With GGA-PBEsol, we obtain for Co2Si in P63/mmc a unit cell volume of 61.88 Å³ and a number of formula units Z of 2. Calculations on Co2Be in Fd-3m with r²SCAN yield a unit cell volume of 914.9 Å³ and a number of formula units Z of 32. With HSE, we obtain for CoPt2Ni2 in I4mm (remark: doubtful) a unit cell volume of 133.7 Å³ and a number of atoms in the cell of 10. With r²SCAN, we obtain for SrCuSeF in P4/nmm a unit cell volume (Z = 2) of 145.1 Å³. Calculations on CsAgZrTe3 in P21/m with r2SCAN+rVV10 yield a unit cell volume (Z = 2) of 409.6 Å³. Calculations on Cd4S3Te in Cm with Stillinger-Weber (force field) yield a unit cell volume of 430.9 Å³, a number of formula units Z of 2 and a volume per atom of 26.93 Å³. Calculations on Sc5Fe in P-1 with PET-OMat-S (machine-learned potential) yield a unit cell volume (Z = 1) of 130.0 Å³ and a volume per atom of 21.67 Å³. Calculations on WReS4 in P-6m2 with rVV10 yield a unit cell volume of 111.4 Å³ and a number of formula units Z of 1. Calculations on Nb8Cr in I4/mmm with DFT-LDA yield a unit cell volume (18 atoms) of 296.0 Å³. With r²SCAN, we obtain for Ag2PbBr4 in C2/m a unit cell volume (14 atoms) of 415.0 Å³. With PBE+U, we obtain for Tl3MnF6 in R-3 a unit cell volume (hexagonal axes, Z = 6) of 1231 Å³. With MACE-MPA-0 (machine-learned potential), we obtain for TiAlCu2 in P4mm a unit cell volume of 55.80 Å³ and a number of atoms in the cell of 4. Calculations on Y2VIr2Rh in C2/m with optPBE-vdW yield a unit cell volume (12 atoms) of 216.8 Å³ and a volume per atom of 18.07 Å³. Calculations on 10H-SiC in P3m1 with PET-OMat-S (machine-learned potential) yield a unit cell volume (Z = 10) of 209.8 Å³. With GGA-PBEsol, we obtain for ordered Nb3Ga0.5Al0.5 in Pm-3 a unit cell volume (8 atoms) of 134.8 Å³ and a volume per atom of 16.85 Å³. Calculations on A15 V3Sb in Pm-3n with HSE12s yield a unit cell volume (8 atoms) of 115.1 Å³.